- Zr$_{4}$CN$_{3}$ (R-3m): DFT-r2SCAN interband imaginary permittivity ε″ at 3 eV 2.5, interband imaginary permittivity ε″ at 5 eV 7.4
- SrCu$_{2}$In$_{3}$ (P6/mmm): DFT-r2SCAN interband imaginary permittivity ε″ at 3 eV 10, interband imaginary permittivity ε″ at 5 eV 4.8
- La$_{2}$IrPd$_{3}$In$_{2}$ (P3m1): DFT-r2SCAN interband imaginary permittivity ε″ at 0.5 eV 101, interband imaginary permittivity ε″ at 0.75 eV 51, interband imaginary permittivity ε″ at 1 eV 29, interband imaginary permittivity ε″ at 1.25 eV 20, interband imaginary permittivity ε″ at 1.5 eV 17, interband imaginary permittivity ε″ at 2 eV 11
- Ca$_{3}$Mg$_{7}$Zn$_{4}$ (C2/m): DFT-r2SCAN interband imaginary permittivity ε″ at 3 eV 5.5, interband imaginary permittivity ε″ at 5 eV 3.0
- Mg$_{3}$Ni$_{4}$In (P4/mmm): DFT-r2SCAN interband imaginary permittivity ε″ at 3 eV 10, interband imaginary permittivity ε″ at 5 eV 5.1
- PtIr5S8 (F-43m): DFT-r2SCAN interband imaginary permittivity ε″ at 0.5 eV 63, interband imaginary permittivity ε″ at 0.75 eV 30, interband imaginary permittivity ε″ at 1 eV 11, interband imaginary permittivity ε″ at 1.25 eV 4.6, interband imaginary permittivity ε″ at 1.5 eV 3.7, interband imaginary permittivity ε″ at 2 eV 9.0
- ErBe$_{13}$ (Fm-3c): DFT-r2SCAN interband imaginary permittivity ε″ at 0.5 eV 55, interband imaginary permittivity ε″ at 0.75 eV 19, interband imaginary permittivity ε″ at 1 eV 13, interband imaginary permittivity ε″ at 1.25 eV 15, interband imaginary permittivity ε″ at 1.5 eV 14, interband imaginary permittivity ε″ at 2 eV 17
- Ta$_{2}$Ru$_{5}$P (Pbam): DFT-r2SCAN interband imaginary permittivity ε″ at 3 eV 33, interband imaginary permittivity ε″ at 5 eV 18
- Fe$_{3}$Rh$_{4}$In (P4/mmm): DFT-r2SCAN interband imaginary permittivity ε″ at 0.5 eV 30, interband imaginary permittivity ε″ at 0.75 eV 24, interband imaginary permittivity ε″ at 1 eV 22, interband imaginary permittivity ε″ at 1.25 eV 25, interband imaginary permittivity ε″ at 1.5 eV 33, interband imaginary permittivity ε″ at 2 eV 28
- ScHfPd$_{4}$Si$_{2}$ (Amm2): DFT-r2SCAN interband imaginary permittivity ε″ at 0.5 eV 43, interband imaginary permittivity ε″ at 0.75 eV 30, interband imaginary permittivity ε″ at 1 eV 21, interband imaginary permittivity ε″ at 1.25 eV 20, interband imaginary permittivity ε″ at 1.5 eV 21, interband imaginary permittivity ε″ at 2 eV 18
- 1T-RhTe$_{2}$ (P-3m1): r2SCAN+rVV10 interband imaginary permittivity ε″ at 0.5 eV 29, interband imaginary permittivity ε″ at 0.75 eV 24, interband imaginary permittivity ε″ at 1 eV 21, interband imaginary permittivity ε″ at 1.25 eV 19, interband imaginary permittivity ε″ at 1.5 eV 17, interband imaginary permittivity ε″ at 2 eV 20
- Ba$_{3}$Sn$_{4}$Ge$_{2}$ (C2/m): DFT-r2SCAN interband imaginary permittivity ε″ at 0.5 eV 15, interband imaginary permittivity ε″ at 0.75 eV 11, interband imaginary permittivity ε″ at 1 eV 12, interband imaginary permittivity ε″ at 1.25 eV 11, interband imaginary permittivity ε″ at 1.5 eV 16, interband imaginary permittivity ε″ at 2 eV 18